DFT results

* MgRuO3 (R-3): PET-OMat-S (machine-learned potential) volume of the unit cell (hexagonal axes) 322.4 Å³, number of atoms in the cell 30